First-principles data

- spinel ZnIn2O4 in Fd-3m, gap: HSE06, wavelength: 532, thickness: 500: DFT (r2SCAN) calculated Kane energy at the minimum direct band gap 0.00 eV